Calculated properties

Crystal & Symmetry & Case & Functional & Remark & Result \\
\hline
CaLaBiTe & R3m, No. 160 & holes & r2SCAN + SOC & The undoped crystal's own electrons and holes change the coefficient by 10 μV/K or more up to 10¹⁹ per cm³ at 300 K, up to 10¹⁹ at 600 K and up to 10²⁰ at 900 K, and the second set's often at heavier doping and lower temperature too. Those values, of which some even have their sign reversed, hang on the gap, and on giving electrons and holes the same relaxation time. r2SCAN usually makes a gap too narrow. HSE06 gives these bands a gap of 0.14 eV & Seebeck coefficient at 300 K (doping 1e+18 per cm³) 19 μV/K; Seebeck coefficient at 300 K (doping 1e+19 per cm³) 186 μV/K; Seebeck coefficient at 300 K (doping 1e+20 per cm³) 83 μV/K; Seebeck coefficient at 300 K (doping 1e+21 per cm³) 26 μV/K \\
CB4Cl6O & R3m & at 1 GPa & rVV10 & doubtful & mean electron effective mass 1.88 electron masses \\
CaMg4Ga & Pmma & - & DFT (r2SCAN) & - & volume 24.3 Å³ per atom \\
Sc$_4$BiSb$_2$ & I$\bar{4}$2d, No. 122 & neutral V$_{\mathrm{Sc}}$, 28-atom supercell & DFT (r2SCAN) & - & mean outward shift of the defect site's first shell of neighbours -0.023 Å; largest shift of a host atom 0.226 Å \\
Ni12CuSn3 & P4/mmm & - & r2SCAN + SOC & - & spin magnetisation 0.18 T \\
HgBeS2 & I-42d & - & hybrid DFT (HSE06) & - & lattice thermal conductivity in its best direction at 300 K by the Boltzmann equation in HSE06 2.89 W/(m K) \\
FrPd$_2$Cl$_8$ & P2/m, No. 10 & - & r2SCAN+rVV10 & - & nearest neighbours (Pd–Cl) 2.29 Å; nearest neighbours (Fr–Cl) 3.55 Å \\
SnC & P63mc & +0.8% uniaxial strain along [11-20] & TPSS & - & calculated smallest direct gap 0.648 eV \\